{"compound": "amorphous HfSiO4", "system": "C incorporated on the O site", "method": "HSE06 hybrid DFT", "remark": "this method missed its lab check; a learned potential made the glass", "standard deviation over sites of the vertical level above valence band (charge -2 to -1) [eV]": 0.58}
{"compound": "amorphous SiO2", "system": "Ga incorporated on the Si site", "method": "HSE06 hybrid DFT", "remark": "this method missed its lab check; a learned potential made the glass; HSE06 spreads holes too much in silica", "standard deviation over sites of the vertical level above valence band (charge 0 to -1) [eV]": 0.30, "standard deviation over sites of the vertical level above valence band (charge -1 to 0) [eV]": 0.09, "standard deviation over sites of the vertical level above valence band (charge -2 to -1) [eV]": 0.49}
{"compound": "amorphous Si3N4", "system": "C on N's site", "method": "HSE06 hybrid DFT", "remark": "this method missed its lab check in oxides; a learned potential made the glass; only 2 of 6 sites gave a value", "standard deviation over sites of the vertical level above valence band (charge +1 to +2) [eV]": 0.34, "standard deviation over sites of the vertical level above valence band (charge 0 to +1) [eV]": 0.59}
{"compound": "amorphous ZrO2", "system": "Pt interstitial", "method": "HSE06 hybrid DFT", "remark": "this method missed its lab check; a learned potential made the glass", "standard deviation over sites of the vertical level above valence band (charge +3 to +2) [eV]": 0.31, "standard deviation over sites of the vertical level above valence band (charge +2 to +1) [eV]": 0.25, "standard deviation over sites of the vertical level above valence band (charge +1 to +2) [eV]": 0.88, "standard deviation over sites of the vertical level above valence band (charge +1 to 0) [eV]": 0.38, "standard deviation over sites of the vertical level above valence band (charge 0 to +1) [eV]": 0.24}
{"compound": "amorphous Zr2Al2O7", "system": "interstitial Co", "method": "HSE06 hybrid DFT", "remark": "this method missed its lab check; a learned potential made the glass; often inside a band", "standard deviation over sites of the vertical level above valence band (charge +2 to +3) [eV]": 0.34}
{"compound": "amorphous Si2N2O", "system": "F on O's site", "method": "HSE06 hybrid DFT", "remark": "this method missed its lab check in oxides; a learned potential made the glass; only 3 of 6 sites gave a value", "standard deviation over sites of the vertical level above valence band (charge 0 to -1) [eV]": 0.38}
{"compound": "amorphous La2Hf2O7", "system": "Pb on Hf's site", "method": "HSE06 hybrid DFT", "remark": "this method missed its lab check; a learned potential made the glass", "standard deviation over sites of the vertical level above valence band (charge 0 to -1) [eV]": 0.50, "standard deviation over sites of the vertical level above valence band (charge -1 to 0) [eV]": 0.33, "standard deviation over sites of the vertical level above valence band (charge -1 to -2) [eV]": 0.31, "standard deviation over sites of the vertical level above valence band (charge -2 to -1) [eV]": 0.34}